Calculated properties

BaSbO3 (space group C2/m, No. 12); DFT-LDA; atomic volume 15 A^3/atom
La3Se2S (space group P-3m1, No. 164); r2SCAN+rVV10; ρλ figure of merit along the worst transport axis 15.3 ×10⁻¹⁶ Ω m²